Calculated properties

r²SCAN gives copper arsenide (Cu2As) (#129) a magnetic moment per formula unit of 0.00 μB. GGA-PBEsol gives niobium titanium vanadium oxide (Nb2TiVO8) (#12) (remark: another spin order may be lower) a magnetic moment per formula unit of 2.49 μB. r²SCAN predicts that zinc-blende GaAs (F-43m) has a magnetic moment per formula unit of 0.00 μB. GGA-PBE predicts that manganese aluminum (#221) (remark: another spin order may be lower) has a magnetic moment per formula unit of 1.84 μB. r²SCAN predicts that the Mn-Ni-Cu-Zn compound MnNi5Cu3Zn (#8) has a magnetic moment per formula unit of 5.42 μB. r2SCANh gives Cu2Al2TeSe3 (C2) a magnetic moment per formula unit of 0.00 μB. GGA-PBEsol gives EuAgTeF (#129) (remark: another spin order may be lower) a magnetic moment per formula unit of 7.00 μB. r²SCAN predicts that Ti3NiAl2C (Fd-3m) has a magnetic moment per formula unit of 0.00 μB.